First-principles data

According to r²SCAN + SOC, VWAs4 (Cm) has a spin-only saturation magnetization μ₀M_s of 0.08 T. According to r²SCAN + SOC, trigonal Co2Cu (P-3m1, #164) has a spin-only saturation magnetization μ₀M_s of 1.26 T. According to r²SCAN + SOC, L21 HfMnRh2 has a spin-only saturation magnetization μ₀M_s of 0.90 T. At the r²SCAN + SOC level, rhombohedral Rb2NaVF6 (R-3m, #166) shows a spin-only saturation magnetization μ₀M_s of 0.15 T. According to r²SCAN + SOC, cubic Fe3Ir (Fm-3m, #225) has a spin-only saturation magnetization μ₀M_s of 2.19 T. According to r²SCAN + SOC, triclinic BaSn2VF8 (P-1, #2) has a spin-only saturation magnetization μ₀M_s of 0.18 T. According to r²SCAN + SOC, tetragonal Ni14GaAl (P4/mmm, #123) has a spin-only saturation magnetization μ₀M_s of 0.57 T. At the r²SCAN + SOC level, SrMnCuAs2 (I-4m2) shows a spin-only saturation magnetization μ₀M_s of 0.45 T. At the r²SCAN + SOC level, tetragonal Ti3FeNi2 (P4/mmm, #123) shows a spin-only saturation magnetization μ₀M_s of 0.11 T. According to r²SCAN + SOC, CoNi4Ga5 (P4/mmm) has a spin-only saturation magnetization μ₀M_s of 0.09 T. At the r²SCAN + SOC level, hexagonal Ta2CrB6 (P6/mmm, #191) shows a spin-only saturation magnetization μ₀M_s of 0.37 T. At the r²SCAN + SOC level, ScV4Mn5 (P4/mmm) shows a spin-only saturation magnetization μ₀M_s of 0.38 T. At the r²SCAN + SOC level, hexagonal MnCo5 (P-62m, #189) shows a spin-only saturation magnetization μ₀M_s of 2.17 T. According to r²SCAN + SOC, cubic Cu6FeGeSe8 (F-43m, #216) has a spin-only saturation magnetization μ₀M_s of 0.10 T. According to r²SCAN + SOC, orthorhombic CrCo3 (Pmmn, #59) has a spin-only saturation magnetization μ₀M_s of 0.42 T. At the r²SCAN + SOC level, rhombohedral CaBi2GaO6 (R3, #146) shows a spin-only saturation magnetization μ₀M_s of 0.08 T. At the r²SCAN + SOC level, orthorhombic Hf3FeNi2 (Cmmm, #65) shows a spin-only saturation magnetization μ₀M_s of 0.17 T. At the r²SCAN + SOC level, rhombohedral Ni3Cu (R-3m, #166) shows a spin-only saturation magnetization μ₀M_s of 0.40 T. At the r²SCAN + SOC level, orthorhombic BaNiCrS3 (Cmcm, #63) shows a spin-only saturation magnetization μ₀M_s of 0.19 T. According to r²SCAN + SOC, MgTi2Co3 (P4/mmm) has a spin-only saturation magnetization μ₀M_s of 0.20 T. At the r²SCAN + SOC level, rhombohedral Sc3NbCo8 (R3m, #160) shows a spin-only saturation magnetization μ₀M_s of 0.60 T. According to r²SCAN + SOC, triclinic C22H28MnN4O6 (P-1, #2) has a spin-only saturation magnetization μ₀M_s of 0.11 T. At the r²SCAN + SOC level, cubic Cr3Co2N (P4132, #213) shows a spin-only saturation magnetization μ₀M_s of 0.92 T. At the r²SCAN + SOC level, Mn2VO6 (P42/mnm) shows a spin-only saturation magnetization μ₀M_s of 0.95 T.